Calculated properties

Calculations on the (010) facet of CdHg₂Te₃ (Cc, monoclinic) (film 6.9 angstroms in thickness) with HSE yield a surface electron affinity (EA) of 3.75 eV.

With HSE, we obtain for the (001) facet of barium yttrium oxide (Pnma, orthorhombic) (terminated by O over O and Ba, from the bulk band edges) a surface electron affinity (EA) of 0.93 eV.

Calculations on the (100) facet of ordered FeSe₁.₅S₀.₅ (Pm, monoclinic) (terminated by Se over Fe, from the bulk band edges) with r²SCAN yield a surface electron affinity (EA) of 4.64 eV.

Calculations on a two-dimensional crystal of tungsten ditelluride (P6̄m2, hexagonal) (N = 2 layers) with TASK yield a surface electron affinity (EA) of 3.34 eV.

With r²SCAN, we obtain for the (0001) facet of Sr₅Ta₄O₁₅ (P3̄c1, trigonal) (terminated by Sr over 3 O, from the bulk band edges) a surface electron affinity (EA) of 1.54 eV.

With r2SCAN+U, we obtain for the (101̄2) facet of LaCrTeO₆ (P3̄1c, trigonal) (terminated by 2 O over 2 O and CrTe, from the bulk band edges) a surface electron affinity (EA) of 3.16 eV.

Calculations on the (101) facet of SrAgSeF (P4/nmm, tetragonal) (terminated by Se over AgF, from the bulk band edges) with r²SCAN yield a surface electron affinity (EA) of 3.90 eV.

Calculations on the (100) surface of Ca3Al2TiO8 (P21) (ending in half a plane of O over 2 O, from the bulk band edges) with r²SCAN yield a surface electron affinity (EA) of 2.89 eV.

With HSE, we obtain for the (210) surface of NaPrTe2 (Fd-3m) (ending in Pr0.5Te0.5 (out of NaPrTe2) over NaPr0.5Te1.5 (out of NaPrTe2) and NaPrTe2, from the bulk band edges) (remark: 4f levels left out) a surface electron affinity (EA) of 2.90 eV.

Calculations on a sheet of Ge2SeTe with GGA-PBEsol (remark: doubtful) yield an electron affinity (EA) of 3.61 eV.

With HSE, we obtain for the (101̄) facet of GdTa₃O₉ (P2₁/m, monoclinic) (terminated by Gd over 2 O, from the bulk band edges) a surface electron affinity (EA) of 2.15 eV.

With r2SCAN+rVV10, we obtain for a two-dimensional crystal of SiSTe (P2₁/c, monoclinic) (N = 2 layers) a surface electron affinity (EA) of 3.49 eV.

Calculations on the (110) facet of ordered Ga₁.₇₅Al₀.₂₅O₃ (P1̄, triclinic) (terminated by Ga₃AlO₈ over 4 Ga, from the bulk band edges) with HSE yield a surface electron affinity (EA) of 3.58 eV.

Calculations on the (112̄0) facet of Cd₃ZnS₂Te₂ (P3m1, trigonal) (film 4.3 angstroms in thickness) with GGA-PBEsol yield a surface electron affinity (EA) of 3.44 eV.

With r2SCAN+U, we obtain for the (100) facet of usovite-type Ba₂CaCoV₂F₁₄ (terminated by half a plane of F over Ba, from the bulk band edges) a surface electron affinity (EA) of 3.05 eV.

With HSE, we obtain for the (110) facet of Pb₃SnS₂Se₂ (P4/mmm, tetragonal) (film 14.9 angstroms in thickness) a surface electron affinity (EA) of 3.46 eV.